With r2SCAN, we obtain for Sr2Ag5Ga2 [P4/mmm, #123] a states at the Fermi level of 0.41 per eV per atom. With r2SCAN, we obtain for Cr5Ir6Al [Immm, #71] a states at the Fermi level of 0.70 per eV per atom. Calculations on Ba2PtGaAl2 [P4mm, #99] with r2SCAN yield a states at the Fermi level of 0.41 per eV per atom. Calculations on Ba2RuPdGa6 [R-3m, #166] with r2SCAN yield a states at the Fermi level of 0.38 per eV per atom. Calculations on Ba2GaSb2 [C2/m] with r2SCAN+rVV10 yield a states at the Fermi level of 0.62 per eV per atom. With r2SCAN, we obtain for Zr3GaO [Cmcm, #63] a states at the Fermi level of 0.47 per eV per atom. With r2SCAN, we obtain for LaZn6Ga2 [P4/mmm, #123] a states at the Fermi level of 0.24 per eV per atom. Calculations on Ca3SnN [Pm-3m, #221] with r2SCAN yield a states at the Fermi level of 0.60 per eV per atom. With r2SCAN, we obtain for TaNi6Cu5 [P2/m, #10] a states at the Fermi level of 0.42 per eV per atom. With r2SCAN, we obtain for YbCuAl [P-62m] a states at the Fermi level of 0.98 per eV per atom. With r2SCAN, we obtain for Ir2Ta9S6 [P-62m, #189] a states at the Fermi level of 0.35 per eV per atom. With r2SCAN, we obtain for Hf2VFeAl2 [Amm2, #38] a states at the Fermi level of 0.69 per eV per atom.